At the r²SCAN level, barium strontium indium nitride (Ba8SrIn4N) (#87) shows a net moment per formula unit of 0.00 μB.
According to OFR2, L21 ZnNi2Ge has a total magnetic moment of 0.00 μB/formula unit.
According to r²SCAN, gadolinium cobalt osmium germanide (Gd2CoOs3Ge4) (#115) (remark: the magnetic order is undecided) has a total spin moment of 0.00 μB/formula unit.
According to BLYP, intermetallic VRe2 (#227) (remark: another spin order may be lower) has a total spin moment of 1.45 μB/formula unit.
According to GGA-PBEsol, CaHfMn4Si4 (C2/m) (remark: another spin order may be lower) has a total spin moment of 6.72 μB per formula unit.
At the r²SCAN level, BaThO3 (Pm-3m) shows a magnetic moment of 0.00 μB per formula unit.
According to r²SCAN, NpO3F (#71) has a magnetic moment of 0.00 μB per formula unit.
According to r²SCAN, intermetallic YVRu2 (#123) (remark: the magnetic order is undecided) has a total magnetic moment of 0.2 μB/formula unit.
According to r2SCAN+rVV10, sodium vanadium tungsten oxide (NaVWO6) (#8) has a net magnetisation per formula unit of 0.00 μ_B.
At the rev-vdW-DF2 level, B6C2F12 (R-3) shows a magnetic moment of 0.00 μB/formula unit.
According to r²SCAN, titanium tantalum niobium carbide (Ti2TaNbC4) (#186) has a magnetic moment of 0.00 μB/formula unit.
According to SCAN+rVV10, MoCrSi3C5 (#160) (remark: another spin order may be lower) has a total magnetic moment of 2.07 μB per formula unit.